Calculated properties

| formula | space group | functional | remark | result |
|---|---|---|---|---|
| NaOH·2H₂O | Pmm2 | r²SCAN+rVV10 | - | unit cell volume (Z = 2) 146.5 Å³ |
| InKTe | Cmcm | HSEsol | - | unit cell volume (12 atoms) 426.0 Å³ |
| GeSi3 | P2/m | HSE | - | unit cell volume 165.8 Å³; number of atoms in the cell 8 |
| Ti6Cr7 | R-3m | r²SCAN | - | unit cell volume (hexagonal axes, 39 atoms) 539.8 Å³ |
| PtVNb₆ | I4/mmm | PET-OMAD-S (machine-learned potential) | - | unit cell volume (Z = 2) 267.0 Å³ |
| CuSrP | P6₃/mmc | vdW-DF2 | - | unit cell volume 135.9 Å³; number of formula units Z 2; volume per atom 22.65 Å³ |
| ZnIn2Se3S | Cm | GGA-PBEsol | - | unit cell volume 361.0 Å³; number of atoms in the cell 14 |
| RbSbTe2 | R-3m | HSE | - | unit cell volume (hexagonal axes) 447.7 Å³; number of formula units Z 3; volume per atom 37.30 Å³ |
| Nb₂LiSe₄ | Pnnm | r²SCAN+D4 | - | unit cell volume 283.9 Å³; number of formula units Z 2 |
| CuAu-type GaInAs₂ | - | PET-OMAD-S (machine-learned potential) | - | unit cell volume 101.7 Å³; number of formula units Z 1; volume per atom 25.42 Å³ |
| SbCrN | P4/nmm | GGA-PBE | - | unit cell volume 99.40 Å³; number of formula units Z 2 |
| Zr₂HfSb₄ | I-42d | r²SCAN+rVV10 | - | unit cell volume (Z = 4) 661.4 Å³ |
| NbTiGe₂Si₂ | F222 | GGA-PBEsol | - | unit cell volume 357.6 Å³; number of formula units Z 4 |
| Zn₂Cd₂Ba | I4/mmm | r²SCAN | - | unit cell volume 249.5 Å³; number of atoms in the cell 10 |
| Ti₂Br₅I | Amm2 | HSE06+D3 | - | unit cell volume 503.0 Å³; number of formula units Z 2 |
| vacancy-ordered double perovskite HfRb₂Br₆ | Fm-3m | r²SCAN+rVV10 | - | unit cell volume (Z = 4) 1181 Å³ |
| ε-Ti2N | P42/mnm | GGA-PBEsol | - | unit cell volume 72.26 Å³; number of atoms in the cell 6; volume per atom 12.04 Å³ |
| Cd₅S₃Se₂ | Immm | GGA-PBEsol | - | unit cell volume 414.0 Å³; number of formula units Z 2 |
| Mo2Pt3Pd | Pmm2 | vdW-DF2 | - | unit cell volume (6 atoms) 100.2 Å³; volume per atom 16.70 Å³ |
| NiTi₄Zr | P4/mmm | r²SCAN | - | unit cell volume 101.3 Å³; number of formula units Z 1 |
| SnGe₃O₈ | Cmmm | GGA-PBEsol | - | unit cell volume 242.4 Å³; number of atoms in the cell 24 |
| aluminium nitride | Fm-3m | AFQMC | - | unit cell volume 66.37 Å³; number of atoms in the cell 8; volume per atom 8.296 Å³ |
| PtIr₂ | I4/mmm | r²SCAN | - | unit cell volume (Z = 2) 87.54 Å³; volume per atom 14.59 Å³ |
| PtFe₂Cr | I-4m2 | GGA-PBEsol | doubtful | unit cell volume 97.74 Å³; number of formula units Z 2 |
| BiPd₃Mg₄ | R-3m | r²SCAN | - | unit cell volume (hexagonal axes, Z = 3) 462.7 Å³ |
| TaCu₃S₂Te₂ | Cmm2 | GGA-PBE | - | unit cell volume 388.2 Å³; number of formula units Z 2 |
| (C₂H₅N₂S₂)(SCN) | P1 | r²SCAN+D4 | - | unit cell volume 211.7 Å³; number of atoms in the cell 14; volume per atom 15.12 Å³ |
| Nb₂Y₂O₇ pyrochlore | - | r²SCAN | - | unit cell volume 1096 Å³; number of atoms in the cell 88; volume per atom 12.46 Å³ |
| Sn₅Sc₂Ge | Amm2 | r²SCAN | - | unit cell volume 390.6 Å³; number of formula units Z 2; volume per atom 24.41 Å³ |
| niobium(II) sulfide | P-6m2 | GGA-PBEsol | - | unit cell volume 30.30 Å³; number of atoms in the cell 2 |
| SnSSe | P3m1 | DFT-LDA | - | unit cell volume (Z = 2) 138.6 Å³; volume per atom 23.11 Å³ |
| Ga₄Pt₂RhSr | R-3m | r²SCAN | - | unit cell volume (hexagonal axes) 439.9 Å³; number of formula units Z 3 |